| Crystal | Space group | Case | Functional | Remark | Result |
|---|---|---|---|---|---|
| LiTi2N3 | No. 71 | - | r²SCAN | - | mass per unit volume 4.31 g/cm3; energy above the convex hull of competing phases -18 meV per atom; E_coh 5.83 eV atom⁻¹ |
| MgBi2 | No. 12 | - | r2SCAN+rVV10 | - | mass per unit volume 8.55 g/cm3; energy above the convex hull of competing phases 125 meV per atom; E_coh 2.35 eV atom⁻¹; density of states at the Fermi level 0.40 per eV per atom |
| ordered Pb3Ge1.5Si2.5 | No. 160 | - | r²SCAN | - | mass per unit volume 6.553 g/cm3; mean nearest-neighbour distance 2.584 Å; cell parameter a 4.290 Å; c lattice constant 76.38 Å; average distance from the Pb site to its 4 nearest neighbors 2.792 Å |
| Zr53B28Cu13Ti6 metallic glass | - | - | r²SCAN | a learned potential made the glass | mass density ρ_m 6.292 g/cm3; per-atom formation energy -0.211 eV atom⁻¹ |
| ordered CaAl0.5Ga1.5Te4 | No. 6 | - | r²SCAN | - | mass per unit volume 4.956 g/cm3; mean nearest-neighbour distance 2.737 Å; cell parameter a 6.667 Å; lattice parameter b 11.53 Å; c lattice constant 6.673 Å; conventional unit cell angle β 119.1 degrees |
| BiIr2O7 | No. 74 | - | r2SCAN+rVV10 | - | mass per unit volume 9.48 g/cm3; energy above the convex hull of competing phases 68 meV per atom; E_coh 4.66 eV atom⁻¹; density of states at the Fermi level 0.36 per eV per atom |
| ordered Hf0.875Zr0.125O2 | No. 225 | - | r2SCAN0 | - | mass per unit volume 10.35 g/cm3; energy above the convex hull of competing phases 67 meV per atom |
| NbCo4In | No. 216 | - | r²SCAN | - | mass per unit volume 9.23 g/cm3; E_coh 4.63 eV atom⁻¹; density of states at the Fermi level 0.955 per eV per atom |
| iron oxybromide (FeOBr) | No. 59 | - | r2SCAN+U | - | mass per unit volume 4.47 g/cm3; energy above the convex hull of competing phases 11 meV per atom |
| amorphous Si86Ba14 oxynitride with 83% N | - | - | r2SCAN+rVV10 | a learned potential made the glass | mass density ρ_m 3.404 g/cm3; Young modulus 157.442 GPa; cation coordination number (mean) 4.496; mean nearest-neighbour bond distance 2.015 Å; per-atom formation energy -1.410 eV atom⁻¹ |
| a-S63Sb37 | - | - | r2SCAN+rVV10 | a learned potential made the glass | mass density ρ_m 4.001 g/cm3; mean nearest-neighbour bond distance 2.491 Å |
| MnPd7Ge2 | No. 139 | - | r²SCAN | - | mass per unit volume 9.93 g/cm3; energy above the convex hull of competing phases 14 meV per atom; E_coh 4.42 eV atom⁻¹; density of states at the Fermi level 0.33 per eV per atom |
| a-ZnO-SnO2-Al2O3-Ga2O3 (36.3 mol% SnO2, 11.1 mol% Al2O3 and 5.8 mol% Ga2O3, balance ZnO) | - | - | r2SCAN+rVV10 | a learned potential made the glass | mass density ρ_m 5.533 g/cm3; Young modulus 124.305 GPa; cation coordination number (mean) 4.895; mean nearest-neighbour bond distance 1.981 Å; per-atom formation energy -2.007 eV atom⁻¹ |
| Magnéli phase Ti7O13 | - | - | r2SCAN+U | - | mass per unit volume 4.23 g/cm3; energy above the convex hull of competing phases 3 meV per atom |
| a-As35Se35Te30 | - | - | r2SCAN+rVV10 | a learned potential made the glass | mass density ρ_m 4.897 g/cm3; Young modulus 16.074 GPa; mean coordination number 2.393; mean nearest-neighbour bond distance 2.542 Å; per-atom formation energy 0.036 eV atom⁻¹ |
| Sc3P2 | No. 62 | NSP calculation | r²SCAN | - | mass per unit volume 3.43 g/cm3; E_coh 5.17 eV atom⁻¹; density of states at the Fermi level 0.93 per eV per atom |
| Ni7GeO12 | No. 5 | - | r2SCAN+U | - | mass per unit volume 5.60 g/cm3; energy above the convex hull of competing phases 92 meV per atom |
| Hf2Ti3Ga4 | No. 14 | - | r²SCAN | - | mass per unit volume 8.34 g/cm3; energy above the convex hull of competing phases -9 meV per atom; E_coh 4.81 eV atom⁻¹; density of states at the Fermi level 0.55 per eV per atom |
| V6Cr3Mn | No. 11 | - | r²SCAN | - | mass per unit volume 6.75 g/cm3; energy above the convex hull of competing phases 23 meV per atom; E_coh 4.19 eV atom⁻¹; density of states at the Fermi level 0.74 per eV per atom |
| amorphous In41Sn32Zn27 oxide | - | - | r2SCAN+rVV10 | a learned potential made the glass | mass density ρ_m 6.527 g/cm3; Young modulus 114.717 GPa; cation coordination number (mean) 5.355; mean nearest-neighbour bond distance 2.093 Å; per-atom formation energy -1.727 eV atom⁻¹ |
| amorphous Ta57Hf29Al14 oxide | - | - | r2SCAN+rVV10 | a learned potential made the glass | dens. 7.66 g/cm3 |
| Sn2GeS4 | No. 11 | - | r2SCAN+rVV10 | - | mass per unit volume 4.22 g/cm3 |
| SrMg2O3 | Immm | - | r²SCAN | - | mass per unit volume 4.18 g/cm3; energy above the convex hull of competing phases 70 meV per atom; E_coh 5.19 eV atom⁻¹ |
| La2CuMnO6 | No. 12 | - | r2SCAN+U | - | mass per unit volume 6.93 g/cm3 |
| V2Fe | No. 164 | - | r²SCAN | - | mass per unit volume 7.329 g/cm3; mean nearest-neighbour distance 2.468 Å; cell parameter a 4.072 Å; c lattice constant 4.977 Å; average distance from the Fe site to its 8 nearest neighbors 2.492 Å |
| Ga5Sn | No. 65 | - | r²SCAN | - | mass per unit volume 6.56 g/cm3 |
| Ge2Sb2Se5 | P-3m1 | - | r2SCAN+rVV10 | - | mass per unit volume 5.81 g/cm3; energy above the convex hull of competing phases 41 meV per atom; E_coh 3.25 eV atom⁻¹ |
| GeSb6 | R-3m | - | r2SCAN+rVV10 | - | mass per unit volume 6.96 g/cm3; E_coh 2.88 eV atom⁻¹; density of states at the Fermi level 0.474 per eV per atom |
| Y8V7SiO32 | No. 82 | - | B3LYP | - | mass per unit volume 4.63 g/cm3; energy above the convex hull of competing phases 89 meV per atom |
| amorphous Al2O3/B2O3-doped SiO2 (19.1 mol% Al2O3 and 4.3 mol% B2O3) | - | - | r2SCAN+rVV10 | a learned potential made the glass | dens. 2.29 g/cm3 |
| PtVSbS6 | No. 11 | - | r2SCAN+rVV10 | - | mass per unit volume 5.09 g/cm3; energy above the convex hull of competing phases 110 meV per atom; E_coh 4.08 eV atom⁻¹; density of states at the Fermi level 0.38 per eV per atom |
| a-Al2O3-B2O3-GeO2 (21.6 mol% B2O3 and 19.8 mol% GeO2, balance Al2O3) | - | - | r2SCAN+rVV10 | a learned potential made the glass | mass density ρ_m 3.110 g/cm3; Young modulus 121.958 GPa; cation coordination number (mean) 4.261; mean nearest-neighbour bond distance 1.736 Å; per-atom formation energy -2.857 eV atom⁻¹ |